Calculated properties

[WC] Cs2PbCl4 (space group C2/m): transverse speed of sound in a polycrystal = 1.493 km/s, elastic Debye temperature = 153.4 K
[r²SCAN] La3AlGa3 (space group Imm2, orthorhombic): transverse speed of sound in a polycrystal = 2.379 km/s, elastic Debye temperature = 263.2 K
[MACE-MPA-0+D3(BJ) (machine-learned potential)] Rb2InGaAs2O (space group Cm, monoclinic): transverse speed of sound in a polycrystal = 1.887 km/s, elastic Debye temperature = 213.3 K
[PET-OMat-S (machine-learned potential)] Co4GaAl2Sn (space group Pmmm, orthorhombic): transverse speed of sound in a polycrystal = 2.718 km/s, elastic Debye temperature = 388.9 K